Ba3Hf2O7 [I4/mmm] (at 600 K) was studied in r2SCAN, where its lattice contribution to the thermal conductivity parallel to a equals 2.6 W m⁻¹ K⁻¹, its b-direction phonon thermal conductivity kph equals 2.6 W m⁻¹ K⁻¹ and its lattice part of the thermal conductivity along c equals 1.6 W m⁻¹ K⁻¹.
Ti2Se [Pnma] (at 300 K) was studied in r2SCAN (remark: metallic, and in good metals electrons carry most of the heat; the lattice part leaves out scattering by electrons, so may be too high), where its lattice contribution to the thermal conductivity parallel to a equals 5.5 W m⁻¹ K⁻¹, its b-direction phonon thermal conductivity kph equals 11 W m⁻¹ K⁻¹ and its lattice part of the thermal conductivity along c equals 7.2 W m⁻¹ K⁻¹.
Within r2SCAN, Ru2SbAs3 [Pm] (600 K) is found to have a lattice contribution to the thermal conductivity parallel to a of 9.7 W m⁻¹ K⁻¹, a b-direction phonon thermal conductivity kph of 12 W m⁻¹ K⁻¹ and a lattice part of the thermal conductivity along c of 9.4 W m⁻¹ K⁻¹.
Ca2HfZrO6 [P2_1/c] (300 K) was studied in r2SCAN, where its lattice contribution to the thermal conductivity parallel to a equals 4.4 W m⁻¹ K⁻¹, its b-direction phonon thermal conductivity kph equals 3.9 W m⁻¹ K⁻¹ and its lattice part of the thermal conductivity along c equals 4.8 W m⁻¹ K⁻¹.